At the r²SCAN+U level, CuCrF₈ (P-1) (remark: the magnetic order is undecided) shows a total magnetic moment per formula unit of 0.00 μB. At the r²SCAN level, ZnRhF₇ (Imma) (remark: the magnetic order is undecided) shows a total magnetic moment per formula unit of 0.00 μB. At the r²SCAN level, Ta5Ge4 (I4/m) shows a total magnetic moment per formula unit of 0.00 μB. At the r²SCAN+rVV10 level, Y₃In₃USe₈ (R-3m) shows a total magnetic moment per formula unit of 0.00 μB. According to r²SCAN+rVV10, Rb₂TlTaS₄ (I-42m) has a total magnetic moment per formula unit of 0.00 μB. According to optB88-vdW, HfFe₄Ag (F-43m) has a total magnetic moment per formula unit of 7.85 μB. According to r²SCAN+rVV10, TlCuZnS₂ (I-4m2) has a total magnetic moment per formula unit of 0.00 μB. At the LDA+U level, manganese(II) chloride (MnCl₂) (Fm-3m) (remark: not the ground state) shows a total magnetic moment per formula unit of 5.00 μB. According to r²SCAN, Sc₇ZrN₈ (Fm-3m) has a total magnetic moment per formula unit of 0.00 μB. According to r²SCAN+rVV10, Ge₅P₁₂Se₅ (P2₁/m) has a total magnetic moment per formula unit of 0.00 μB. At the r²SCAN+U level, Ca₂NiPaO₆ (C2/m) shows a total magnetic moment per formula unit of 0.00 μB. At the r²SCAN level, Ag₅Cu₃HP₄O₁₆ (C2/c) shows a total magnetic moment per formula unit of 1.00 μB. According to r²SCAN+SOC, MnBiO3 (Pm-3m) (remark: another spin order may be lower) has a total magnetic moment per formula unit of 3.79 μB. According to r²SCAN, MnPd₄Cd₃ (P2₁/m) has a total magnetic moment per formula unit of 0.00 μB. At the r²SCAN level, FeNi₆Pt₂ (C2/m) shows a total magnetic moment per formula unit of 8.13 μB. According to r²SCAN+rVV10, Rb3In3BiSb2 (P4/nmm) has a total magnetic moment per formula unit of 0.00 μB. According to r²SCAN, Fe3Si (Pm-3m) has a total magnetic moment per formula unit of 7.13 μB. At the r²SCAN level, Nb2CrFe3 (R-3m) shows a total magnetic moment per formula unit of 0.00 μB. According to r²SCAN+rVV10, CsRbBe2V2O8 (P-3m1) has a total magnetic moment per formula unit of 0.00 μB. According to GGA-PBEsol, HfTi₂VO₈ (P2/m) (remark: another spin order may be lower) has a total magnetic moment per formula unit of 1.00 μB. At the r²SCAN level, MgIr₃B₄ (P6₃/m) shows a total magnetic moment per formula unit of 0.00 μB. According to HSE, Bi₂₄V₂O₄₁ (P222) has a total magnetic moment per formula unit of 0.00 μB. At the r²SCAN+rVV10 level, Cu₂CdGeTe₂S₂ (C2) shows a total magnetic moment per formula unit of 0.00 μB. According to r²SCAN, Pd₃V₂S₈ (Pbam) has a total magnetic moment per formula unit of 0.00 μB. According to r²SCAN+rVV10, PbTb2Se4 (P2/m) (remark: 4f moments left out) has a total magnetic moment per formula unit of 0.00 μB. At the r²SCAN level, Cr₄Sn₂O₉F₂ (C2/m) (remark: another spin order may be lower) shows a total magnetic moment per formula unit of 8.0 μB. According to r²SCAN, Fe5GaSi4 (R-3m) has a total magnetic moment per formula unit of 0.00 μB. According to r²SCAN, Hg₃Te₂Br₂ (I2₁3) has a total magnetic moment per formula unit of 0.00 μB. According to r²SCAN, VCrAlGe (F-43m) has a total magnetic moment per formula unit of 0.19 μB. According to r²SCAN, YHf₂GaN (Cmcm) has a total magnetic moment per formula unit of 0.00 μB. According to r²SCAN+D4, tetraarsenic tetrasulfide (As₄S₄) (C2/c) has a total magnetic moment per formula unit of 0.00 μB. At the BLYP level, BaFeNiP₂ (F222) shows a total magnetic moment per formula unit of 0.00 μB.